First-principles data

crystal  space group  case  functional  result
Sm2B3C2  Cmmm  -  PBEsol, harmonic  ratio of the lowest phonon gap's upper edge to its lower (1 if there is no gap) by PBEsol 1.3; zero-point energy by PBEsol 85.6 meV per atom; vibrational entropy at 298 K by PBEsol 123.2 J/(mol K); harmonic heat capacity at 298 K by PBEsol 121.1 J/(mol K)
LaNi2Rh2Si  Cmmm  -  PBEsol, harmonic  ratio of the lowest phonon gap's upper edge to its lower (1 if there is no gap) by PBEsol 1.17; zero-point energy by PBEsol 32.9 meV per atom; vibrational entropy at 298 K by PBEsol 197.4 J/(mol K)
Ac4Rh3P  Pm-3m  -  PBEsol, harmonic  ratio of the lowest phonon gap's upper edge to its lower (1 if there is no gap) by PBEsol 1.72; zero-point energy by PBEsol 17.6 meV per atom; vibrational entropy at 298 K by PBEsol 388.8 J/(mol K)
Ti7Ni16Si6  Fm-3m  element: Ni  PBEsol, harmonic  ratio of the lowest phonon gap's upper edge to its lower (1 if there is no gap) by PBEsol 1.05; zero-point energy by PBEsol 44.1 meV per atom; vibrational entropy at 298 K by PBEsol 725 J/(mol K); harmonic heat capacity at 298 K by PBEsol 641 J/(mol K); mean frequency of Ni's vibrations by PBEsol 210 cm⁻¹; root-mean-square displacement of Ni along one axis at 298 K by PBEsol 0.067 Å
TlLaO2  R-3m  -  PBEsol, harmonic  ratio of the lowest phonon gap's upper edge to its lower (1 if there is no gap) by PBEsol 1; zero-point energy by PBEsol 37.4 meV per atom; vibrational entropy at 298 K by PBEsol 138.0 J/(mol K)
BaB2C6  P6/mmm  -  PBEsol, harmonic  ratio of the lowest phonon gap's upper edge to its lower (1 if there is no gap) by PBEsol 1; zero-point energy by PBEsol 137.8 meV per atom; vibrational entropy at 298 K by PBEsol 105.3 J/(mol K)
LuHfNbO6  Pc  -  PBEsol, harmonic  ratio of the lowest phonon gap's upper edge to its lower (1 if there is no gap) by PBEsol 1; zero-point energy by PBEsol 66.1 meV per atom; vibrational entropy at 298 K by PBEsol 180.9 J/(mol K); harmonic heat capacity at 298 K by PBEsol 171.9 J/(mol K)
elpasolite Cs2NaScF6  Fm-3m  -  PBEsol, harmonic  ratio of the lowest phonon gap's upper edge to its lower (1 if there is no gap) by PBEsol 1.12; zero-point energy by PBEsol 37.3 meV per atom; vibrational entropy at 298 K by PBEsol 323 J/(mol K); harmonic heat capacity at 298 K by PBEsol 226 J/(mol K)
IrZn2  Cmcm  element: Zn  PBEsol, harmonic  ratio of the lowest phonon gap's upper edge to its lower (1 if there is no gap) by PBEsol 1; zero-point energy by PBEsol 28.5 meV per atom; vibrational entropy at 298 K by PBEsol 104.7 J/(mol K); mean frequency of Zn's vibrations by PBEsol 172 cm⁻¹; mean force constant of Zn by PBEsol 123 N/m; root-mean-square displacement of Zn along one axis at 0 K by PBEsol 0.0412 Å
Rb2KTlCl4  R3m  -  PBEsol, harmonic  ratio of the lowest phonon gap's upper edge to its lower (1 if there is no gap) by PBEsol 1; zero-point energy by PBEsol 16.7 meV per atom; vibrational entropy at 298 K by PBEsol 390.4 J/(mol K); harmonic heat capacity at 298 K by PBEsol 196.0 J/(mol K)
β1-NiZn  -  element: Zn  PBEsol, harmonic  ratio of the lowest phonon gap's upper edge to its lower (1 if there is no gap) by PBEsol 1; zero-point energy by PBEsol 34.2 meV per atom; vibrational entropy at 298 K by PBEsol 60.4 J/(mol K); harmonic heat capacity at 298 K by PBEsol 46.4 J/(mol K); mean frequency of Zn's vibrations by PBEsol 182 cm⁻¹; root-mean-square displacement of Zn along one axis at 298 K by PBEsol 0.074 Å
SrPd3Zn2  P6/mmm  at: L  PBEsol, harmonic  ratio of the lowest phonon gap's upper edge to its lower (1 if there is no gap) by PBEsol 1.05; zero-point energy by PBEsol 25.6 meV per atom; vibrational entropy at 298 K by PBEsol 229.2 J/(mol K); lowest phonon at L (negative if imaginary) by PBEsol 34 cm⁻¹
ThTi2O6  C2/m  element: Th  PBEsol, harmonic  ratio of the lowest phonon gap's upper edge to its lower (1 if there is no gap) by PBEsol 1; zero-point energy by PBEsol 66.1 meV per atom; vibrational entropy at 298 K by PBEsol 178.2 J/(mol K); harmonic heat capacity at 298 K by PBEsol 171.9 J/(mol K); mean frequency of Th's vibrations by PBEsol 113 cm⁻¹; root-mean-square displacement of Th along one axis at 298 K by PBEsol 0.082 Å
BaAg4PbS4  P-3m1  element: Ag  harmonic phonons (PBEsol, with r2SCAN's Born charges)  ratio of the lowest phonon gap's upper edge to its lower (1 if there is no gap) by PBEsol 1; zero-point energy by PBEsol 22.8 meV per atom; vibrational entropy at 298 K by PBEsol 439 J/(mol K); harmonic heat capacity at 298 K by PBEsol 240 J/(mol K); mean frequency of Ag's vibrations by PBEsol 66 cm⁻¹; mean force constant of Ag by PBEsol 35 N/m
Na2Li2BaTe3  P4mm  element: Ba  PBEsol, harmonic  ratio of the lowest phonon gap's upper edge to its lower (1 if there is no gap) by PBEsol 1.03; zero-point energy by PBEsol 27.6 meV per atom; vibrational entropy at 298 K by PBEsol 322.4 J/(mol K); mean frequency of Ba's vibrations by PBEsol 52 cm⁻¹; mean force constant of Ba by PBEsol 26 N/m; root-mean-square displacement of Ba along one axis at 0 K by PBEsol 0.0518 Å
Tb3Fe2N5  Immm  -  PBEsol, harmonic  ratio of the lowest phonon gap's upper edge to its lower (1 if there is no gap) by PBEsol 1; zero-point energy by PBEsol 62.4 meV per atom; vibrational entropy at 298 K by PBEsol 211 J/(mol K)
BaPb3Cl8  Pm-3m  -  PBEsol, harmonic  ratio of the lowest phonon gap's upper edge to its lower (1 if there is no gap) by PBEsol 1; zero-point energy by PBEsol 20.6 meV per atom; vibrational entropy at 298 K by PBEsol 535 J/(mol K); harmonic heat capacity at 298 K by PBEsol 290 J/(mol K)
BaMg4GeSb2  P4/mmm  element: Ba  PBEsol, harmonic  ratio of the lowest phonon gap's upper edge to its lower (1 if there is no gap) by PBEsol 1.06; zero-point energy by PBEsol 28.9 meV per atom; vibrational entropy at 298 K by PBEsol 295.2 J/(mol K); mean frequency of Ba's vibrations by PBEsol 56 cm⁻¹; mean force constant of Ba by PBEsol 28 N/m; root-mean-square displacement of Ba along one axis at 0 K by PBEsol 0.0489 Å
Li3UO4  I4/mmm  -  PBEsol, harmonic  ratio of the lowest phonon gap's upper edge to its lower (1 if there is no gap) by PBEsol 1; zero-point energy by PBEsol 58.0 meV per atom; vibrational entropy at 298 K by PBEsol 168.0 J/(mol K); harmonic heat capacity at 298 K by PBEsol 162.4 J/(mol K)
ErPO4  I41/amd  -  PBEsol, harmonic  ratio of the lowest phonon gap's upper edge to its lower (1 if there is no gap) by PBEsol 1.18; zero-point energy by PBEsol 87.3 meV per atom; vibrational entropy at 298 K by PBEsol 100.8 J/(mol K)
NaInS2  I-42d  -  PBEsol, harmonic  ratio of the lowest phonon gap's upper edge to its lower (1 if there is no gap) by PBEsol 1.23; zero-point energy by PBEsol 33.1 meV per atom; vibrational entropy at 298 K by PBEsol 141.2 J/(mol K); harmonic heat capacity at 298 K by PBEsol 92.4 J/(mol K)
HfAuAl  P63mc  element: Au  PBEsol, harmonic  ratio of the lowest phonon gap's upper edge to its lower (1 if there is no gap) by PBEsol 1.64; zero-point energy by PBEsol 31.1 meV per atom; vibrational entropy at 298 K by PBEsol 106.2 J/(mol K); mean frequency of Au's vibrations by PBEsol 101 cm⁻¹; mean force constant of Au by PBEsol 140 N/m; root-mean-square displacement of Au along one axis at 0 K by PBEsol 0.031 Å
YSc2UO6  Pmc21  -  PBEsol, harmonic  ratio of the lowest phonon gap's upper edge to its lower (1 if there is no gap) by PBEsol 1; zero-point energy by PBEsol 56.2 meV per atom; vibrational entropy at 298 K by PBEsol 221 J/(mol K)
LuIr2BeSi  I4mm  element: Ir  PBEsol, harmonic  ratio of the lowest phonon gap's upper edge to its lower (1 if there is no gap) by PBEsol 2.04; zero-point energy by PBEsol 46.3 meV per atom; vibrational entropy at 298 K by PBEsol 145.0 J/(mol K); mean frequency of Ir's vibrations by PBEsol 138 cm⁻¹; mean force constant of Ir by PBEsol 270 N/m; root-mean-square displacement of Ir along one axis at 0 K by PBEsol 0.0276 Å